When monoclinic H2 K1 O3 P1 Se1 in Cm, monoclinic is calculated with r²SCAN (remark: doubtful), the hole mass (harmonic mean over directions) is 4.690 m_e.

We ran r²SCAN on trigonal As2 C1 P1 Ti4 in P3̄m1, trigonal and found that its states at the Fermi level per eV per atom of its element (Ti 3d) is 0.86, its states at the Fermi level per eV per atom of its element (C 2p) is 0.066, its states at the Fermi level per eV per atom of its element (As 4s) is 0.007, its states at the Fermi level per eV per atom of its element (As 4p) is 0.13 and its states at the Fermi level per eV per atom of its element (P 3p) is 0.065.

When Ti₃ZnC₂ MAX phase is calculated with PBEsol, the formation energy is -0.7 eV/atom.

When the tetragonal Ag16 Ge8 Hg1 Mg7 O32(110) surface in I4̄, tetragonal is calculated with r²SCAN (remark: may be polar), the surface energy is 1.1 J/m2.

We ran LDA on orthorhombic Cd3 Pb1 S1 Se3 in Pmm2, orthorhombic and found that its mean electron effective mass is 0.47 m_e.

We ran r²SCAN on monoclinic Ca1 Nb2 O6 in C2/m, monoclinic and found that its elongation of the equilibrium shape is 1.07, its flatness of the equilibrium shape is 1.188, its share of the equilibrium shape on its main form of face is 31 %, its mean surface energy of the equilibrium shape is 0.81 J/m², its formation energy of a 5 nm particle is -3.018 eV per atom and its sphericity of the equilibrium shape is 0.90.

We ran r²SCAN on rhombohedral Hf1 S6 Sc2 Y1 in R3, rhombohedral and found that its states at Fermi level with spin-orbit coupling is 0.49 per eV per atom and its cohesive energy with spin-orbit coupling is 5.64 eV/atom.

We ran r²SCAN on monoclinic Sc5 Zr1 in Cm, monoclinic and found that its mean Bader basin volume (Sc) is 19.8 Å³ and its mean Bader basin volume (Zr) is 45.7 Å³.

When the InGaO₃ II(101̄0) surface (top layer GaO₂, then In₂O₂, from the bulk band edges) is calculated with HSE06, the surface ionization energy is 7.3 eV.

When orthorhombic Ca3 Mg1 Zn1 in Cmcm, orthorhombic is calculated with r²SCAN, the interband ε2 (3 eV) is 6.1 and the interband ε2 (5 eV) is 2.0.

When a Cu(Zn) center in wurtzite-kesterite Ag₂ZnSiS₄ (on 1 of 4 sublattice sites) is calculated with r²SCAN, the net spin moment of the cell is 1 μB and the largest spin moment on one atom is 0.292 μB.

When amorphous Si93B7 oxynitride with 23% N is calculated with r²SCAN+rVV10 (remark: a learned potential made the glass), the density is 2.372 g/cm³, the Young's modulus is 91.068 GPa, the mean coordination of the cations is 3.888, the mean bond length is 1.643 Å and the formation energy is -2.411 eV/atom.